When cubic Pb2CuWO6 (space group Fm-3m, No. 225) is calculated with r2SCAN, the unit cell volume is 507.8 Å³, the number of atoms in the cell is 40 and the volume per atom is 12.70 Å³.
We ran HISS on hexagonal Cu6SbSn (space group P-6m2, No. 187) and found that its unit cell volume (Z = 1) is 115.8 Å³.
When rock-salt MgS (space group Fm-3m) is calculated with r2SCAN+rVV10, the unit cell volume (Z = 4) is 139.8 Å³.
We ran WC on orthorhombic AgCu (space group Cmmm, No. 65) and found that its unit cell volume (16 atoms) is 226.6 Å³ and its volume per atom is 14.16 Å³.
When monoclinic ZrTaO4 (space group P2_1/c, No. 14) is calculated with HSE06, the unit cell volume (Z = 2) is 148.0 Å³.
When Ir2Ni4Sn2C (space group P4/mmm) is calculated with PBEsol, the unit cell volume (9 atoms) is 115.7 Å³.
When monoclinic Nd4Cu2O7 (space group C2/m, No. 12) is calculated with r2SCAN+U, the unit cell volume (Z = 2) is 385.3 Å³.
When CuPt-type InGaP2 is calculated with PW91, the unit cell volume (hexagonal axes) is 288.7 Å³ and the number of formula units Z is 3.
When monoclinic K3Rb3H4F2 (space group C2, No. 5) is calculated with HSE06, the unit cell volume is 564.9 Å³ and the number of formula units Z is 2.
We ran PET-OMAD-S (machine-learned potential) on orthorhombic YTlBr4 (space group Cmmm, No. 65) and found that its unit cell volume (12 atoms) is 450.5 Å³.
We ran PBEsol on Mn3FePt4 (space group P2/m) and found that its unit cell volume is 112.2 Å³ and its number of atoms in the cell is 8.
When trigonal Cd7ZnSe8 (space group P3m1, No. 156) is calculated with PBEsol, the unit cell volume is 440.1 Å³ and the number of formula units Z is 1.
We ran r2SCAN on LaCuSe2 (space group R-3m) and found that its unit cell volume (hexagonal axes, 12 atoms) is 401.5 Å³ and its volume per atom is 33.46 Å³.
When orthorhombic HfTiP (space group Pnma, No. 62) is calculated with r2SCAN, the unit cell volume is 192.7 Å³ and the number of atoms in the cell is 12.
When NbMoN2 (space group Pnnm) is calculated with PET-OMAD-S (machine-learned potential), the unit cell volume (Z = 2) is 81.78 Å³.
When trigonal Cs2NiTeO6 (space group P-3m1, No. 164) is calculated with PBEsol, the unit cell volume is 180.8 Å³ and the number of formula units Z is 1.
When Hf3Co6Ga2 (space group Im-3m) is calculated with r2SCAN, the unit cell volume (Z = 4) is 617.3 Å³.
We ran PBEsol on trigonal Ca2In6Cd (space group P-3m1, No. 164) and found that its unit cell volume (Z = 1) is 232.4 Å³.
We ran LDA on tetragonal aluminium monoxycarbide (space group I-42d, No. 122) and found that its unit cell volume is 176.4 Å³ and its number of atoms in the cell is 16.
When hexagonal ordered Sn0.5Ge0.5 (space group P6_3mc, No. 186) is calculated with SevenNet-0 (machine-learned potential), the unit cell volume is 120.0 Å³ and the number of atoms in the cell is 4.
When tetragonal HfZr5N6 (space group P4/mmm, No. 123) is calculated with PET-OMat-S (machine-learned potential), the unit cell volume is 144.7 Å³ and the number of atoms in the cell is 12.
We ran PBE+U on rhombohedral LuVB2O6 (space group R-3, No. 148) and found that its unit cell volume (hexagonal axes) is 310.5 Å³, its number of atoms in the cell is 30 and its volume per atom is 10.35 Å³.
We ran HSE06 on BaAgSn3 (space group I4mm) and found that its unit cell volume (Z = 2) is 290.4 Å³ and its volume per atom is 29.04 Å³.
When orthorhombic yttrium orthoscandate (space group Ibca, No. 73) is calculated with r2SCAN, the unit cell volume (80 atoms) is 1071 Å³.